{"compound": "Tc(10-11) (P6_3/mmc) on an YF3(010) (Pnma) substrate", "method": "r²SCAN+rVV10", "shortest nearest-neighbor distance across the interface [Å]": 2.21, "potential step due to the interface dipole [eV]": 1.02}
{"compound": "Nb2C(100) (Pnma) on a ZnO(10-10) (P6_3mc) substrate", "method": "r²SCAN+rVV10", "shortest nearest-neighbor distance across the interface [Å]": 1.97, "potential step due to the interface dipole [eV]": -1.21}
{"compound": "Fm-3m Au(100) on P42/mnm CoF2(110)", "method": "r²SCAN+rVV10", "shortest nearest-neighbor distance across the interface [Å]": 2.47, "potential step due to the interface dipole [eV]": -0.52}
{"compound": "Co2B(101) (I4/mcm) on a BaZnOS(010) (Cmcm) substrate", "method": "r²SCAN+rVV10", "shortest nearest-neighbor distance across the interface [Å]": 2.23, "potential step due to the interface dipole [eV]": 0.56}
{"compound": "P63/mmc Ti3SiC2(0001) on P63mc CdS(10-10)", "method": "r²SCAN+rVV10", "shortest nearest-neighbor distance across the interface [Å]": 2.43, "potential step due to the interface dipole [eV]": -0.26}
{"compound": "MoO2(100) (P4_2/mnm) on a PrAlO3(10-14) (R-3c) substrate", "method": "r²SCAN+rVV10", "shortest nearest-neighbor distance across the interface [Å]": 1.89, "potential step due to the interface dipole [eV]": 1.82}
{"compound": "LuRh2(110) (Fd-3m) on a Ba3MgNb2O9(11-20) (P-3m1) substrate", "method": "r²SCAN+rVV10", "shortest nearest-neighbor distance across the interface [Å]": 2.14, "potential step due to the interface dipole [eV]": 0.88}
{"compound": "I4/mcm Hf2Si(211) on Fm-3m CaS(100), fit 2", "method": "r²SCAN+rVV10", "shortest nearest-neighbor distance across the interface [Å]": 2.61, "potential step due to the interface dipole [eV]": 1.91}
{"compound": "P6/mmm YCu5(10-10) on Pna21 MgSiN2(120)", "method": "r²SCAN+rVV10", "shortest nearest-neighbor distance across the interface [Å]": 2.23, "potential step due to the interface dipole [eV]": -0.39}
{"compound": "Pd2Si(10-10) (P-62m) on a Cu2HgSiSe4(110) (Pmn2_1) substrate", "method": "r²SCAN+rVV10", "shortest nearest-neighbor distance across the interface [Å]": 2.41, "potential step due to the interface dipole [eV]": 0.00}
{"compound": "Zn(0001) (P6_3/mmc) on an AlInN2(110) (Pmc2_1) [wurtzite (10-10)] substrate", "method": "r²SCAN+rVV10", "shortest nearest-neighbor distance across the interface [Å]": 1.98, "potential step due to the interface dipole [eV]": 0.337}
{"compound": "Cr3C2(101) (Pnma) on a BiS2(10-1) (C2/m) substrate", "method": "r²SCAN+rVV10", "shortest nearest-neighbor distance across the interface [Å]": 2.15}
{"compound": "YSi2(11-20) (P6/mmm) on a Rb2S5(001) (P2_12_12_1) substrate", "method": "r²SCAN+rVV10", "shortest nearest-neighbor distance across the interface [Å]": 2.11, "potential step due to the interface dipole [eV]": -0.13}
{"compound": "Pd2Si(11-21) (P-62m) on a Te(10-10) (P3_121) substrate", "method": "r²SCAN+rVV10", "shortest nearest-neighbor distance across the interface [Å]": 2.63, "potential step due to the interface dipole [eV]": 0.57}
{"compound": "C(111) (Fd-3m) on a SmSI(0001) (R-3m) substrate", "method": "r²SCAN+rVV10", "shortest nearest-neighbor distance across the interface [Å]": 2.67}
{"compound": "RuB2(110) (Pmmn) on a RbHoO2(10-11) (R-3m) substrate", "method": "r²SCAN+rVV10", "shortest nearest-neighbor distance across the interface [Å]": 3.09, "potential step due to the interface dipole [eV]": 2.81}
{"compound": "TiIr3(100) (Pm-3m) on a GaSe(0001) (P6_3/mmc) substrate", "method": "r²SCAN+rVV10", "shortest nearest-neighbor distance across the interface [Å]": 2.40, "potential step due to the interface dipole [eV]": 0.803}
{"compound": "PtGe2(010) (Pnnm) on a BeSiN2(100) (Pna2_1) substrate", "method": "r²SCAN+rVV10", "shortest nearest-neighbor distance across the interface [Å]": 1.88, "potential step due to the interface dipole [eV]": 0.00101}
{"compound": "Zr9S2(110) (I4_1/amd) on a RuAl2(111) (Fddd) substrate", "method": "r²SCAN+rVV10", "shortest nearest-neighbor distance across the interface [Å]": 2.44, "potential step due to the interface dipole [eV]": -0.74}
{"compound": "SmRh(110) (Pm-3m) on a GeTe(110) (Fm-3m) substrate", "method": "r²SCAN+rVV10", "shortest nearest-neighbor distance across the interface [Å]": 2.46, "potential step due to the interface dipole [eV]": -1.19}
{"compound": "Ag(111) (Fm-3m) on a Se(10-10) (P3_121) substrate", "method": "r²SCAN+rVV10", "shortest nearest-neighbor distance across the interface [Å]": 2.60, "potential step due to the interface dipole [eV]": 0.15}
{"compound": "I4/mmm MoSi2(101) on R-3c Ba3W2O9(11-20)", "method": "r²SCAN+rVV10", "shortest nearest-neighbor distance across the interface [Å]": 1.66, "potential step due to the interface dipole [eV]": 3.07}
{"compound": "NbB(001) (Cmcm) on a Ba2ZnO3(001) (C2/c) substrate", "method": "r²SCAN+rVV10", "shortest nearest-neighbor distance across the interface [Å]": 1.91, "potential step due to the interface dipole [eV]": 1.53}
{"compound": "Fm-3m Au(111) on Fdd2 Au2O3(010)", "method": "r²SCAN+rVV10", "shortest nearest-neighbor distance across the interface [Å]": 2.13, "potential step due to the interface dipole [eV]": -1.23}
{"compound": "Ta2N(11-2-1) (P-31m) on an InSe(0001) (P-6m2) substrate", "method": "r²SCAN+rVV10", "shortest nearest-neighbor distance across the interface [Å]": 2.54, "potential step due to the interface dipole [eV]": -0.95}
{"compound": "HfTe2(0001) (P-3m1) on a SiC(110) (F-43m) substrate", "method": "r²SCAN+rVV10", "shortest nearest-neighbor distance across the interface [Å]": 3.21, "potential step due to the interface dipole [eV]": -0.29}
{"compound": "NbP(001) (I4_1md) on a LuRh2(100) (Fd-3m) substrate", "method": "r²SCAN+rVV10", "shortest nearest-neighbor distance across the interface [Å]": 2.45}
{"compound": "Fddd TiSi2(111) on F-43m AgI(110)", "method": "r²SCAN+rVV10", "shortest nearest-neighbor distance across the interface [Å]": 2.56, "potential step due to the interface dipole [eV]": -0.25}
{"compound": "VB2(10-12) (P6/mmm) on a PbSe(100) (Fm-3m) substrate", "method": "r²SCAN+rVV10", "shortest nearest-neighbor distance across the interface [Å]": 2.54}
{"compound": "Au(111) (Fm-3m) on a CuGaO2(11-20) (R-3m) substrate, lattice match 3", "method": "r²SCAN+rVV10", "shortest nearest-neighbor distance across the interface [Å]": 2.50, "potential step due to the interface dipole [eV]": 0.626}
{"compound": "Pt(111) (Fm-3m) on a NaTlO2(10-14) (R-3m) substrate", "method": "r²SCAN+rVV10", "shortest nearest-neighbor distance across the interface [Å]": 2.09, "potential step due to the interface dipole [eV]": 1.90}
{"compound": "NiGe(001) (Pnma) on a Bi2Se3(0001) (R-3m) substrate", "method": "r²SCAN+rVV10", "shortest nearest-neighbor distance across the interface [Å]": 2.53, "potential step due to the interface dipole [eV]": -0.25}